DFT results

Crystal	Space group	Method	Smallest distance between the centers of two waveguides for 532 nm light [nm]
Pb$_{4}$Hf$_{3}$TiO$_{12}$	R3, rhombohedral	MPB, on r²SCAN with the gap of HSE06	651